Simulation summary

DFT-r2SCAN predicts that tetragonal RuBe2 (I4/mmm) has a formation energy per atom of -0.20 eV per atom.